Simulation summary

formula  space group  theory  result
Y3NiSn3Ge2  P-62m  r2SCAN meta-GGA  unscreened plasma energy of free electrons 3.77 eV; least unscreened plasma energy over polarisations 2.77 eV; lowest plasmon 14.47 eV; plasmonic quality −ε1/ε2 at 633 nm 0.09; sunlight absorbed by an opaque piece 41 %; daylight through a 10 nm film 20 %
NbNi2B2  I4/mmm, No. 139  r2SCAN meta-GGA  unscreened plasma energy of free electrons 5.11 eV; least unscreened plasma energy over polarisations 4.04 eV; lowest plasmon 21.29 eV; plasmonic quality −ε1/ε2 at 633 nm 0.05; sunlight absorbed by an opaque piece 40 %; daylight through a 10 nm film 24 %
La3AuZn3  Imm2, No. 44  r2SCAN meta-GGA  unscreened plasma energy of free electrons 2.99 eV; least unscreened plasma energy over polarisations 2.42 eV; lowest plasmon 12.00 eV; plasmonic quality −ε1/ε2 at 633 nm 0.69; sunlight absorbed by an opaque piece 34 %; daylight through a 10 nm film 32 %
Li3Zn2Sn4  P63/mmc, No. 194  r2SCAN meta-GGA  unscreened plasma energy of free electrons 3.24 eV; least unscreened plasma energy over polarisations 2.61 eV; lowest plasmon 13.00 eV; sunlight absorbed by an opaque piece 51 %; daylight through a 10 nm film 19 %; width of hyperbolic range 0.00 eV